DFT results

At the DFT (PBEsol) level, Zr8Pt4Zn3Hg [Immm] shows a cell volume (32 atoms) of 579.5 Å³ and a volume per atom of 18.11 Å³.
At the DFT (PBEsol) level, ZrHfSi$_{2}$C$_{4}$ [Cm] shows a cell volume of 403.5 Å³ and a number of atoms in the cell of 32.
At the DFT (PBEsol) level, TlAsGe$_{2}$N$_{4}$ [I$\bar{4}$] shows a cell volume (16 atoms) of 221.4 Å³.
According to DFT-LDA, ordered PbTe$_{0.5}$Se$_{0.5}$ [P4/mmm] has a cell volume of 119.3 Å³, a number of atoms in the cell of 4 and a volume per atom of 29.84 Å³.
According to r2SCAN meta-GGA, Sm$_{2}$O$_{3}$ (samarium oxide) [C2/m] has a cell volume of 448.8 Å³ and a number of formula units Z of 6.
According to r2SCAN meta-GGA, Co$_{3}$ZrSc$_{2}$ [P$\bar{3}$m1] has a cell volume (12 atoms) of 189.6 Å³ and a volume per atom of 15.80 Å³.
At the MACE-MPA-0 (machine-learned potential) level, SnMgNa$_{2}$Br$_{6}$ [R3] shows a cell volume (hexagonal axes, 30 atoms) of 930.2 Å³.
According to HSE06 hybrid DFT, ZrAlMnO$_{5}$ [Cmc2$_{1}$] has a cell volume (32 atoms) of 375.7 Å³.